[r2SCAN+U] Ni2Sc2O7 (space group Fd-3m), at 600 K: cubic forces at classical thermal displacements percent of harmonic = 17, four phonon percent of heat carrying phonons scattering = 13, tunnelling percent of conductivity = 18
[r²SCAN] Mg4Ag15Sn (space group P4/mmm): mean Bader basin volume (Mg) = 6.2 Å³, mean Bader basin volume (Ag) = 20.6 Å³, mean Bader basin volume (Sn) = 20.4 Å³
[r²SCAN] Ca2NiP (space group Amm2): nearest neighbours (Ni–P) = 2.23 Å, nearest neighbours (Ca–Ni) = 2.81 Å, nearest neighbours (Ca–P) = 2.87 Å
[HSE06] W8Al3B (space group P422): calculated band gap = 0.00 eV
[r2SCAN+U] RbVO(PO4) (space group P2_12_12_1): rms displacement along one axis at 0 K (Rb) = 0.051 Å, rms displacement along one axis at 0 K (V) = 0.042 Å, rms displacement along one axis at 0 K (P) = 0.043 Å, rms displacement along one axis at 0 K (O) = 0.065 Å
[r2SCAN with HSE06 band edges] 4H-SiC (0001) contacted by Y3Si5 (remark: this method failed its lab check): electron barrier = 0.94 eV, hole barrier = 2.19 eV
[r²SCAN] YZrSn (space group I4/mmm): formation energy = -0.68 eV per atom
[r2SCAN with HSE06 band edges] ZnAl2GeN4 (space group I-42m), Ga_Ge defect, in equilibrium with the host's decomposition products (remark: further charges may be stable): formation energy with Fermi level in mid gap = 1.14 eV
[HSE06] Na2CuCrF7 (space group Pnma): calculated band gap = 4.33 eV
[HSE06] KZrO3 (space group C2/m): calculated band gap = 4.88 eV
[r2SCAN+rVV10] Sc2SnSiSe6 (space group P-1): volume = 27.1 Å³ per atom
[r2SCAN + SOC] HfW2O8 (space group P-3m1), conduction electrons: Seebeck coefficient at 300 K (doping 1e+18 per cm³) = -510 μV/K, Seebeck coefficient at 300 K (doping 1e+19 per cm³) = -314 μV/K, Seebeck coefficient at 300 K (doping 1e+20 per cm³) = -142 μV/K, Seebeck coefficient at 300 K (doping 1e+21 per cm³) = -46 μV/K